r²SCAN run on GaAlO3 [Pm-3m] finished: unit cell volume (5 atoms) = 47.55 Å³
r²SCAN run on B7NSb6 [I-4m2] finished: unit cell volume = 455.4 Å³, number of formula units Z = 2, volume per atom = 16.26 Å³
r²SCAN run on Ag2CuVTe4 [P-42m] finished: unit cell volume (8 atoms) = 241.5 Å³
optB86b-vdW run on ordered GeSe₀.₅S₀.₅ [P2₁/m] finished: unit cell volume = 176.2 Å³, number of atoms in the cell = 8, volume per atom = 22.02 Å³
r²SCAN run on MoNi₁₂Sn₃ [P4/mmm] finished: unit cell volume = 197.0 Å³, number of atoms in the cell = 16
PET-OMAD-S+D3(BJ) (machine-learned potential) run on Al₄Se₃STe₂ [Cm] finished: unit cell volume = 507.9 Å³, number of formula units Z = 2, volume per atom = 25.40 Å³
r²SCAN run on SrTiPt [P4/nmm] finished: unit cell volume (6 atoms) = 149.5 Å³
r²SCAN run on Ga₄Al₄Sb₅As₃ [P3m1] finished: unit cell volume = 427.9 Å³, number of atoms in the cell = 16
vdW-DF-cx run on HfPtS₄ [P2/m] finished: unit cell volume (Z = 1) = 119.6 Å³
HSE06+D3(BJ) run on Nb₂TiSe₆ [C2/m] finished: unit cell volume = 371.2 Å³, number of atoms in the cell = 18
r²SCAN+rVV10 run on MnNi₃Sb₂ [R3̄m] finished: unit cell volume (hexagonal axes, Z = 3) = 288.9 Å³
HSE06 run on B₇P₂As₃Sb₂ [R3m] finished: unit cell volume (hexagonal axes) = 596.1 Å³, number of formula units Z = 3
HSE12s run on Ti₂Ge [I4/mcm] finished: unit cell volume = 190.9 Å³, number of formula units Z = 4
r²SCAN+U run on CaY2Ti2O7 [Cm] finished: unit cell volume (48 atoms) = 598.1 Å³, volume per atom = 12.46 Å³
SevenNet-0 (machine-learned potential) run on TiTaNb₂N₄ [P4/mmm] (remark: doubtful: it relaxed to a cell whose proportions differ from the given one's by over 8%) finished: unit cell volume = 88.23 Å³, number of atoms in the cell = 8, volume per atom = 11.03 Å³
PW91 run on HfGeSn₂O₈ [Immm] finished: unit cell volume (Z = 2) = 293.5 Å³
r²SCAN+rVV10 run on Ra₄TeI₅ [Immm] finished: unit cell volume = 1007 Å³, number of formula units Z = 2
CHGNet 0.3.0 (machine-learned potential) run on iron monoselenide [P6₃/mmc] finished: unit cell volume (4 atoms) = 63.97 Å³
rMS-RPBEl run on silicon(IV) oxide [Ibam] finished: unit cell volume = 519.5 Å³, number of atoms in the cell = 36, volume per atom = 14.43 Å³
PET-OMAD-S (machine-learned potential) run on Ag₃Te [I4/mmm] finished: unit cell volume (Z = 4) = 308.9 Å³
PET-OMat-S (machine-learned potential) run on ScCd₂AsO₆ [P4/mmm] finished: unit cell volume = 120.8 Å³, number of atoms in the cell = 10
r²SCAN run on Cr₆Rh₅Pt [Immm] finished: unit cell volume (Z = 2) = 329.3 Å³, volume per atom = 13.72 Å³
r²SCAN run on PdAu [R-3m] (remark: doubtful: two programs disagree under PBEsol) finished: unit cell volume (hexagonal axes, Z = 3) = 97.20 Å³
PBEsol run on Mg2Cd2STe3 [Cm] finished: unit cell volume = 494.2 Å³, number of formula units Z = 2
MACE-MPA-0 (machine-learned potential) run on Na₂HfZr₃N₆ [Cm] finished: unit cell volume = 315.8 Å³, number of formula units Z = 2, volume per atom = 13.16 Å³
PBEsol run on bismuth antimonate [I4₁/a] finished: unit cell volume (24 atoms) = 323.9 Å³
LDA run on ordered Cs₀.₅Rb₀.₅Br [P4/mmm] finished: unit cell volume = 134.3 Å³, number of atoms in the cell = 4, volume per atom = 33.58 Å³
HSE06 run on Ca₂MgP₂ [Pmc2₁] finished: unit cell volume = 239.4 Å³, number of atoms in the cell = 10
MEAM (force field) run on Ti [P6/mmm] finished: unit cell volume (3 atoms) = 53.25 Å³, volume per atom = 17.75 Å³
r²SCAN run on Sc₂S [P4/nmm] finished: unit cell volume (6 atoms) = 123.0 Å³, volume per atom = 20.51 Å³
SCAN run on CsCl-type ScRu finished: unit cell volume (2 atoms) = 32.36 Å³
SevenNet-l3i5 (machine-learned potential) run on ordered Ag₂Sn₀.₇₅Ge₀.₂₅ [P1] finished: unit cell volume (12 atoms) = 239.7 Å³